GeP2S6 (space group #146)
functional: r2SCAN+SOC
remark: The undoped crystal's own electrons and holes change the coefficient by 10 μV/K or more up to 10¹⁸ per cm³ at 900 K, and the second set's often at heavier doping and lower temperature too. Those values hang on the gap, and on giving electrons and holes the same relaxation time. r2SCAN usually makes a gap too narrow. HSE06 gives these bands a gap of 1.79 eV
a-axis electrical conductivity per relaxation time σ/τ of the undoped material at 600 K: 0.00016 ×10¹⁸ per Ω m s
a-axis electrical conductivity per relaxation time σ/τ of the undoped material at 900 K: 0.013 ×10¹⁸ per Ω m s
undoped electrical conductivity over relaxation time along the c axis at 600 K: 6.7e-05 ×10¹⁸ per Ω m s
undoped electrical conductivity over relaxation time along the c axis at 900 K: 0.0047 ×10¹⁸ per Ω m s

Al3BSb4 (space group #160)
functional: MACE-MPA-0 (machine-learned potential)
cell volume per atom: 27.1 Å3/atom

Tl3PuF7 (space group #8)
functional: r2SCAN
effective density of states for holes at room temperature: 8e+20 per cm³
energy offset ΔE to the next same-spin valence band: 0.01 eV
absolute energy difference between the majority- and minority-spin VBMs: 0.65 eV

AgPbBr3 (space group Pm)
functional: HSE06
calculated Eg^dir: 3.376 eV